We ran r²SCAN on Pt5Ga3 (space group Pbam, #55) and found that its formation energy relative to the convex hull is 21 meV/atom, its cohesive energy of the solid is 5.21 eV/atom, its DOS at the Fermi level is 0.29 per eV per atom, its unenhanced Sommerfeld coefficient γ is 5.52 mJ/(mol K²), its theoretical density is 16.52 g/cm3 and its formation energy per atom including spin-orbit coupling is -0.549 eV/atom.
We ran r²SCAN on BaMg4Ag2Zn (space group R-3m, #166) and found that its formation energy relative to the convex hull is 91 meV/atom, its cohesive energy of the solid is 2.12 eV/atom, its DOS at the Fermi level is 0.32 per eV per atom, its unenhanced Sommerfeld coefficient γ is 6.00 mJ/(mol K²) and its theoretical density is 4.37 g/cm3.
When La4Ir3Ge (space group Pmm2, #25) is calculated with r²SCAN, the formation energy relative to the convex hull is 53 meV/atom, the cohesive energy of the solid is 5.92 eV/atom, the DOS at the Fermi level is 0.51 per eV per atom, the unenhanced Sommerfeld coefficient γ is 9.60 mJ/(mol K²), the theoretical density is 10.1 g/cm3 and the formation energy per atom including spin-orbit coupling is -0.781 eV/atom.
When CsNaMnS3 (space group Cmcm, #63) is calculated with r2SCAN+rVV10, the formation energy relative to the convex hull is 81 meV/atom, the cohesive energy of the solid is 3.52 eV/atom, the DOS at the Fermi level is 0.23 per eV per atom, the unenhanced Sommerfeld coefficient γ is 3.30 mJ/(mol K²) and the theoretical density is 3.40 g/cm3.
When Pt4GaSi (space group P4/mmm, #123) is calculated with r²SCAN, the formation energy relative to the convex hull is 0.0 meV/atom, the cohesive energy of the solid is 5.74 eV/atom, the DOS at the Fermi level is 0.14 per eV per atom, the unenhanced Sommerfeld coefficient γ is 1.92 mJ/(mol K²), the theoretical density is 15.35 g/cm3 and the formation energy per atom including spin-orbit coupling is -0.662 eV/atom.
When Mg6Ni2Rh (space group Immm, #71) is calculated with r²SCAN, the formation energy relative to the convex hull is 41 meV/atom, the cohesive energy of the solid is 2.97 eV/atom, the DOS at the Fermi level is 0.46 per eV per atom, the unenhanced Sommerfeld coefficient γ is 9.63 mJ/(mol K²) and the theoretical density is 3.99 g/cm3.
We ran r2SCAN+rVV10 on Sr2RhBiN (space group P4/mmm, #123) and found that its formation energy relative to the convex hull is 69 meV/atom, its cohesive energy of the solid is 4.16 eV/atom, its DOS at the Fermi level is 0.51 per eV per atom, its unenhanced Sommerfeld coefficient γ is 6.05 mJ/(mol K²), its theoretical density is 6.86 g/cm3 and its formation energy per atom including spin-orbit coupling is -0.757 eV/atom.
When Sc2PdCu (space group Fm-3m, #225) is calculated with r²SCAN, the formation energy relative to the convex hull is 4 meV/atom, the cohesive energy of the solid is 4.60 eV/atom, the DOS at the Fermi level is 0.68 per eV per atom, the unenhanced Sommerfeld coefficient γ is 6.44 mJ/(mol K²) and the theoretical density is 6.18 g/cm3.